[r2SCAN+U] HTB-ferric fluoride in Cmcm, No. 63, temperature: 600 K: cubic anharmonic force as a percentage of the harmonic force at classical thermal displacements = 27, four-phonon scattering as a percentage of all scattering of heat-carrying phonons = 24, wave-like tunneling share of κL in percent = 40